| Formula | Symmetry | Case | Theory | Remark | Result |
|---|---|---|---|---|---|
| Nd$_{5}$Co$_{21}$B$_{4}$ | P6/mmm | - | r²SCAN | - | real dielectric function ε$_{1}$(633 nm) -3.7; imaginary part of the dielectric constant at a wavelength of 633 nm 23 |
| LaZnCd | P6$_{3}$/mmc | - | HISS | - | computed bandgap 0.00 eV |
| NaCuPdF6 | P42nm | - | r2SCAN+U | - | average Na Bader charge 0.90 e; average Cu Bader charge 1.48 e; average Pd Bader charge 1.63 e; average F Bader charge -0.67 e |
| Cu$_{2}$HgSiTeS$_{3}$ | Cm | excess electron self-trapped as a small polaron | r²SCAN | no self-trapped carrier was found | energy gain upon self-trapping 0.00 eV |
| ZrCoAs | F-43m | +1.2% biaxial strain in the (001) plane | GGA-PBEsol | - | E$_{strained}$ − E$_{unstrained}$ 4.543 meV/atom; average in-plane normal stress (+ tensile, − compressive) 3.801 GPa |
| Pd$_{3}$GaBi$_{2}$ | Cmc2$_{1}$ | - | r²SCAN | - | Bi 6s orbital occupancy per atom 1.8; occupied Bi 6s band center relative to the Fermi level -10.96 eV; Bi 6p orbital occupancy per atom 3.1; occupied Bi 6p band center relative to the Fermi level -3.19 eV |
| P$\bar{4}$3m Cu$_{3}$VS$_{4}$(110)/R$\bar{3}$c TeO$_{3}$(01$\bar{1}$2) interface | - | - | r2SCAN+rVV10 | - | interface separation energy 1.34 J m⁻²; d$_{min}$ (film–substrate) 1.62 Å; interface dipole Δ -3.69 eV |
| LaYBiO2 | I4mm | - | r²SCAN | - | La 5d orbital occupancy per atom 1.4; occupied La 5d band center relative to the Fermi level -4.20 eV; La 4f orbital occupancy per atom 0.2; occupied La 4f band center relative to the Fermi level -3.59 eV; Y 4d orbital occupancy per atom 1.3; occupied Y 4d band center relative to the Fermi level -4.21 eV |